First-principles data

Formula & Space group & System & Theory & Remark & Result & measured \\
\hline
PtNiLa3 & No. 11 & - & DFT (r2SCAN) & metallic, and in good metals electrons carry most of the heat & K/μ 2.90; longitudinal sound velocity 2.73 km/s; transverse acoustic velocity 1.33 km/s; mean sound speed 1.49 km/s; Debye temperature 148 K; theoretical minimum κ_L 0.33 W m⁻¹ K⁻¹ & - \\
Ba3CrTi2O9 & C2/m & - & r2SCAN+U & - & mean atoms-in-molecules (AIM) basin volume for Ba 19.9 Å3; mean atoms-in-molecules (AIM) basin volume for Cr 7.0 Å3; mean atoms-in-molecules (AIM) basin volume for Ti 7.0 Å3; mean atoms-in-molecules (AIM) basin volume for O 11.9 Å3 & - \\
HgCs3Cl5(001) surface & No. 62 & terminated by Cl over Cl and 2 Cs, from the bulk band edges & r2SCAN+rVV10 & - & VBM depth below vacuum 7.12 eV & - \\
HfMgF6 & No. 225 & - & DFT (r2SCAN) & - & magnetic moment 0.00 μB per atom & - \\
RbAuP & Cmce & - & r2SCAN+rVV10 shifted to the HSE06 gap & - & long-wavelength refractive index 2.65; high-frequency dielectric constant 7.03; real part of the complex refractive index at 589 nm 3.07; double refraction at long wavelengths 0.460; birefringence at 589 nm 0.786; photon energy at which the direct absorption coefficient reaches 1 μm⁻¹ 1.82 eV & - \\
Ga2PtBa & No. 63 & - & DFT (r2SCAN) & - & stiffness matrix element C44 22.1 GPa; stiffness matrix element C55 46.4 GPa; stiffness matrix element C66 12.6 GPa & - \\
Hf2TiNi4Ge4 & Immm & +1.6% uniaxial strain along [010] & hybrid DFT (HSE06) & - & density of states N(E) averaged over approximately E_F ± 0.4 eV 0.268 states/eV per atom; strain energy 2.252 meV atom⁻¹; uniaxial tensile stress (negative in compression) 3.227 GPa & - \\
GaFe(02-21) surface & No. 166 & terminated by Fe over Ga & DFT (r2SCAN) & - & work function 4.39 eV & - \\
Pt (111) deposited on corundum-type In2O3 (0001) & - & - & r2SCAN+rVV10 & this method failed a lab check: a work of adhesion's change between two substrates & work of separation (WoS) 1.30 J/m^2; metal–substrate work of adhesion W_a (not exceeding 2σ_metal) 1.30 J/m^2; wetting angle θ 112 ° & - \\
Hf3Ba2O8 & No. 12 & Nb replacing Hf (NbHf), site 4h at 0 0.26 0.5 & hybrid DFT (HSE06) & - & transition level ε(0/+1) measured from the VBM 3.72 eV; transition level ε(0/+1) measured down from the CBM 1.98 eV; transition level ε(-1/0) measured from the VBM 4.64 eV; transition level ε(-1/0) measured down from the CBM 1.06 eV; transition level ε(-2/-1) measured from the VBM 5.42 eV; transition level ε(-2/-1) measured down from the CBM 0.28 eV & - \\
Ti6Ga2C & P4/mmm & - & DFT (r2SCAN) & - & B_0 136 GPa & - \\
CuPd3Sr2Ge4 & No. 115 & - & DFT (r2SCAN) & - & worst-axis ρ_0λ 18.0 ×10⁻¹⁶ Ω m² & - \\
CsCl-type thallous chloride & - & - & DFT-LDA & without LO-TO splitting & highest phonon wavenumber at q = 0 (without LO–TO splitting) 64 cm⁻¹ & zone-centre TO phonon 63.7 cm⁻¹ (table mostly at 300 K) \\
U2Co21B6 & Fm-3m & dilute Mn solute & DFT (r2SCAN) & it replaces Co & heat of solution ΔH_sol at the solubility limit -0.15 eV; solute relaxation volume 2.5 Å³ per solute atom; magnetic moment of the solute atom 3.5 μB & - \\
ordered W0.75Mo0.25Se2 & No. 187 & - & AMSET without the carriers' screening of phonons (r2SCAN's bands fitted to HSE06's, with spin-orbit coupling) & - & S (AMSET, n_e = 10¹⁹ cm⁻³, T = 600 K) -488 uV/K; polar optical phonon scattering rate of electrons in the pure crystal at 600 K 4.4 per ps & - \\
Cd2SrCs3F9 & No. 164 & - & hybrid DFT (HSE06) & - & calculated E_g 6.43 eV & - \\
CdGe4Si4S & No. 160 & - & DFT (r2SCAN) & - & mass per unit volume 4.13 g/cc; signed distance to the hull of all other phases (positive above) 47 meV atom⁻¹; cohesive energy per atom 3.93 eV atom⁻¹ & - \\
TaTiCu6S8 & No. 115 & - & DFT (r2SCAN) & - & shear modulus 24.1 GPa; Young's modulus of elasticity 60.2 GPa; Poisson ratio (ν) 0.25; mass per unit volume 4.37 g/cc; inverse volume compressibility 40.5 GPa; universal elastic anisotropy (A_U) 0.70 & - \\
In5Cu2Mg4 & No. 10 & - & DFT (r2SCAN) & - & shear modulus 21.1 GPa; Young's modulus of elasticity 56.0 GPa; Poisson ratio (ν) 0.33; mass per unit volume 5.84 g/cc; inverse volume compressibility 53.4 GPa; universal elastic anisotropy (A_U) 0.84 & - \\
C13H15ClO7 & No. 1 & - & r2SCAN+rVV10 & - & mean atoms-in-molecules (AIM) basin volume for C 8.3 Å3; mean atoms-in-molecules (AIM) basin volume for H 4.8 Å3; mean atoms-in-molecules (AIM) basin volume for O 15.6 Å3; mean atoms-in-molecules (AIM) basin volume for Cl 29.0 Å3 & - \\
V4Hf3P4 & No. 71 & - & DFT (r2SCAN) & - & electron occupation of the 5d subshell per hafnium atom 3.2; occupied Hf 5d band center relative to the Fermi level -3.16 eV; electron occupation of the 3d subshell per vanadium atom 4.1; occupied V 3d band center relative to the Fermi level -2.08 eV; electron occupation of the 3p subshell per phosphorus atom 3.7; occupied P 3p band center relative to the Fermi level -4.87 eV & - \\
Cs3NaMoWO8 & P3m1 & -0.5% biaxial strain in the (0001) plane & DFT (r2SCAN) & - & calculated direct gap E_g,dir 5.118 eV & - \\
BiGa5Mg6 & No. 65 & - & DFT (r2SCAN) & - & stiffness matrix element C11 74.2 GPa; stiffness matrix element C12 36.1 GPa; stiffness matrix element C13 37.3 GPa; stiffness matrix element C22 71.8 GPa; stiffness matrix element C23 38.1 GPa; stiffness matrix element C33 91.3 GPa & - \\
Ir4BaGe6 & No. 121 & - & DFT (r2SCAN) & - & ΔH_f -0.41 eV atom⁻¹ & - \\